Computed values

| Crystal | Symmetry | Theory | Cell length a [angstrom] | Unit-cell edge length b [angstrom] | c [angstrom] | Density [g/cc] | Average nearest-neighbor distance [angstrom] | Smallest first-neighbour distance of titanium [angstrom] |
|---|---|---|---|---|---|---|---|---|
| Ti4Ta4CrMo | #2 | r2SCAN | 5.366 | 5.370 | 6.331 | 10.59 | 2.654 | 2.649 |